[GGA-PBEsol] ZrNiGe (space group P4/nmm), at 15 GPa: mean density of states in a window of roughly ±0.2 eV centred on E_F = 0.483 states/eV per atom
[rMS-RPBEl] MgTiCuGa (space group Pmmm): mean density of states in a window of roughly ±0.2 eV centred on E_F = 0.553 states/eV per atom, ⟨v_F⟩ = 3.997 10⁵ m/s
[GGA-PBEsol] YRh2GaSn (space group P4/nmm): mean density of states in a window of roughly ±0.2 eV centred on E_F = 0.710 states/eV per atom
[optB86b-vdW] PtCu5 (space group P2/m): mean density of states in a window of roughly ±0.2 eV centred on E_F = 0.314 states/eV per atom
[GGA-PBEsol] LuAlSi2 (space group P-3m1): mean density of states in a window of roughly ±0.2 eV centred on E_F = 0.269 states/eV per atom
[TASK] Ba2Zn2GeSn (space group P-6m2), +3% strain applied along the [0001] axis: mean density of states in a window of roughly ±0.2 eV centred on E_F = 0.184 states/eV per atom
[HSE06 hybrid DFT] LuNiGa (space group P-6m2): mean density of states in a window of roughly ±0.2 eV centred on E_F = 0.546 states/eV per atom, ⟨v_F⟩ = 5.563 10⁵ m/s
[r2SCAN meta-GGA] (10-11) Pt3Ag2 surface (space group P-3m1), thickness t = 9.4 Å: mean density of states in a window of roughly ±0.2 eV centred on E_F = 0.775 states/eV per atom
[HSE06 hybrid DFT] ZrTi2Al2 (space group P4/mbm): mean density of states in a window of roughly ±0.2 eV centred on E_F = 0.813 states/eV per atom
[GGA-PBEsol] (100) YCoRuGe2 surface (space group I-4m2), thickness t = 4.0 Å: mean density of states in a window of roughly ±0.2 eV centred on E_F = 0.894 states/eV per atom, spin polarization near the Fermi level = -33.06 %
[DFT-LDA] BaPdAuGa (space group R3m), at the lattice parameters of BaPdCuGa: mean density of states in a window of roughly ±0.2 eV centred on E_F = 0.547 states/eV per atom, ⟨v_F⟩ = 5.676 10⁵ m/s
[GGA-PBEsol] VWIrNi (space group Pmmm): mean density of states in a window of roughly ±0.2 eV centred on E_F = 0.588 states/eV per atom, ⟨v_F⟩ = 4.702 10⁵ m/s, VRH shear modulus G = 140.6 GPa, polycrystalline Young's modulus (Hill) = 364.0 GPa, intraband plasma frequency ω_p (isotropic average) = 5.660 eV, orientationally averaged ρλ figure of merit = 8.784 10⁻¹⁶ Ω m²